Calculated properties

Compound & Symmetry & Functional & Remark & Result & experiment \\
\hline
Mg$_{6}$FeRh$_{3}$B$_{20}$ & Pm & DFT (r2SCAN) & - & D$_{calc}$ 4.28 g/cm³; energy relative to competing phases 124 meV/atom; atomisation energy per atom 5.34 eV/atom; total density of states (TDOS) at E$_{F}$ 0.17 per eV per atom & - \\
amorphous Si$_{20.5}$Al$_{13.6}$B$_{1.8}$O$_{64.1}$ & - & r²SCAN+rVV10 & a learned potential made the glass & material density 2.376 g/cm³; elastic modulus 74.042 GPa; average cation coordination number 4.009; average bond length d$_{avg}$ 1.671 Å; formation energy per atom (E$_{form}$) -2.992 eV/atom & - \\
Ag5Si2 & Cmcm & DFT (r2SCAN) & - & D$_{calc}$ 8.14 g/cm³; energy relative to competing phases 282 meV/atom; atomisation energy per atom 3.10 eV/atom; total density of states (TDOS) at E$_{F}$ 0.36 per eV per atom & - \\
Co3AuO6 & P-1 & r²SCAN+U & - & D$_{calc}$ 7.31 g/cm³ & - \\
PbTiO3 & Amm2 & DFT (r2SCAN) & - & D$_{calc}$ 7.98 g/cm³; energy relative to competing phases 10 meV/atom; atomisation energy per atom 5.74 eV/atom & PbTiO3 (P4mm): density 7.9 g/cm³ (single crystal) \\
DyInO$_{3}$ & P6$_{3}$cm & r²SCAN+rVV10 & - & D$_{calc}$ 7.79 g/cm³; energy relative to competing phases 4 meV/atom & - \\
LaCuSn & P6$_{3}$/mmc & DFT (r2SCAN) & - & D$_{calc}$ 7.06 g/cm³; energy relative to competing phases -50 meV/atom; atomisation energy per atom 4.36 eV/atom; total density of states (TDOS) at E$_{F}$ 0.17 per eV per atom & - \\
amorphous Zr$_{19.5}$La$_{16.6}$O$_{63.9}$ & - & r²SCAN+rVV10 & a learned potential made the glass & material density 5.82 g/cm³ & - \\
CuHg$_{2}$BS$_{4}$ & I$\bar{4}$ & r²SCAN+rVV10 & - & D$_{calc}$ 6.61 g/cm³; energy relative to competing phases 34 meV/atom; atomisation energy per atom 3.33 eV/atom & - \\
Bi4Ta2O11 & P-1 & DFT (r2SCAN) & - & D$_{calc}$ 9.22 g/cm³; energy relative to competing phases -2 meV/atom; atomisation energy per atom 5.41 eV/atom & Bi4Ta2O11 (phase not stated): density 9.306 g/cm³ (from XRD lattice parameters) \\
TlSn2Se3 & P-3m1 & r²SCAN+rVV10 & - & D$_{calc}$ 6.93 g/cm³; energy relative to competing phases 27 meV/atom; atomisation energy per atom 3.35 eV/atom; total density of states (TDOS) at E$_{F}$ 0.55 per eV per atom & - \\
Mg3N2 & I4/mmm & DFT (r2SCAN) & - & D$_{calc}$ 2.02 g/cm³; atomisation energy per atom 3.65 eV/atom & Mg3N2 (Ia-3): density 2.71 g/cm³ (specific gravity), cohesive energy 3.8124 eV per atom (0 K) \\
Cu$_{3}$Mg$_{2}$SbO$_{6}$ & R$\bar{3}$c & DFT (r2SCAN) & - & D$_{calc}$ 5.34 g/cm³; energy relative to competing phases -23 meV/atom; atomisation energy per atom 4.59 eV/atom & - \\
Pd$_{5}$CuZn$_{4}$ & P4/mmm & DFT (r2SCAN) & elastically unstable & D$_{calc}$ 10.3 g/cm³ & - \\
Mn$_{2}$MoO$_{6}$ & P$\bar{1}$ & r²SCAN+U & - & D$_{calc}$ 5.08 g/cm³; energy relative to competing phases 19 meV/atom & - \\
Mn4Ni3Cu8Au & P4/mmm & DFT (r2SCAN) & - & D$_{calc}$ 9.27 g/cm³; energy relative to competing phases 76 meV/atom; atomisation energy per atom 3.92 eV/atom; total density of states (TDOS) at E$_{F}$ 0.40 per eV per atom & - \\